Formula	Symmetry	Theory	Result
SnGa2Cd3O8	No. 8	DFT-PBE	cell volume (28 atoms) 374.7 Å³; volume per atom 13.38 Å³
GaTlSeTe	No. 46	DFT-PBE	unit cell volume (16 atoms) 482.5 Å³
BeLi4N2	No. 71	optB86b-vdW	volume of the unit cell 161.7 Å³; number of formula units Z 2; volume per atom 11.55 Å³
Cd2CaRb2O4	No. 12	OFR2	volume of the unit cell (18 atoms) 334.1 Å³; volume per atom 18.56 Å³
AlNiTa	No. 216	DFT (r2SCAN)	unit cell volume 188.6 Å³; number of formula units Z 4; volume per atom 15.72 Å³
K3Ag3SbAs	R3m	r2SCAN+SOC	cell volume V (hexagonal axes) 705.0 Å³; number of formula units Z 3
AgCoEr	No. 74	PET-OMat-S (machine-learned potential)	unit-cell volume 215.3 Å³; number of atoms in the cell 12
Rh6ZnPt	Cmmm	hybrid DFT (HSE06)	unit cell volume 219.2 Å³; number of atoms in the cell 16
Ag3Pt4	No. 146	PET-OMAD-S (machine-learned potential)	conventional cell volume (hexagonal axes) 327.8 Å³; number of atoms in the cell 21
Mg3CdSe4	P-43m	DFT-PBEsol	cell volume 213.1 Å³; number of formula units Z 1
ZnMg3SeTe3	No. 8	DFT-PBEsol	unit-cell volume 482.1 Å³; number of formula units Z 2
P4O3S3	C2	MACE-MPA-0+D3(BJ) (machine-learned potential)	volume of the conventional unit cell (20 atoms) 380.3 Å³